| formula | space group | theory | remark | result |
|---|---|---|---|---|
| Ti5O | C2/c | r²SCAN | - | unit cell volume 356.9 Å³; number of formula units Z 4; volume per atom 14.87 Å³ |
| CuBiO2 | Pma2, No. 28 | LDA | - | cell volume V 128.2 Å³; number of atoms in the cell 8 |
| TiAl2 | P63/mmc | r²SCAN | - | conventional cell volume 189.7 Å³; number of atoms in the cell 12 |
| GaAsO3 | R-3, No. 148 | r2SCAN+rVV10 | - | unit cell volume (hexagonal axes, 30 atoms) 391.8 Å³ |
| Sn3C2Ge | P63mc, No. 186 | PET-OMat-S (machine-learned potential) | - | unit-cell volume 243.8 Å³; number of formula units Z 2 |
| sulphur | P3121, No. 152 | RPBE+D3 | doubtful: it relaxed to a cell whose proportions differ from the given one's by over 8% | volume of the conventional unit cell (3 atoms) 81.36 Å³ |
| Mg2NiCoSb2 | Ibam, No. 72 | MACE-MPA-0 (machine-learned potential) | - | unit cell volume 446.1 Å³; number of formula units Z 4 |
| Ag2CaSiTe4 | I-42m, No. 121 | HSE | - | unit cell volume 532.7 Å³; number of atoms in the cell 16 |